tetragonal N11Sc3Si6 (110) (P4bm)
functional: band alignment in G0W0 (on r2SCAN's bands)
remark: the crystal distorts in a learned potential
surface G₀W₀ ionization energy (IE) of the lowest-energy facet: 5.29 eV
depth of the G0W0 quasiparticle conduction band edge below the vacuum level: 1.04 eV